{"formula": "Zn4CdTe4Se", "sg": "Imm2, no. 44", "case": "V_Zn, Wyckoff 4d, x = 0, y = 0.4, z = 0.03", "xc": "r²SCAN+rVV10 with HSE06 band edges", "remark": "further charges may be stable", "unpaired electrons (charge -1)": 1, "unpaired electrons (charge -2)": 0.00}
{"formula": "Si5O25P6", "sg": "R-3, no. 148", "case": "Mn_Si, on the 6c site with fractional coordinates (0, 0, 0.43)", "xc": "r²SCAN with HSE06 band edges", "remark": "further charges may be stable", "unpaired electrons (charge +1)": 2, "unpaired electrons (charge 0)": 3, "unpaired electrons (charge -1)": 4, "unpaired electrons (charge -2)": 5}